DFT results

## Zn4OS3 in Pmn2_1
vdW-DF3-opt2 results
cell volume: 278.1 Å³
number of formula units Z: 2
volume per atom: 17.38 Å³

## Fe3InSn2 in P6/mmm
r²SCAN+rVV10 results
cell volume (Z = 1): 107.5 Å³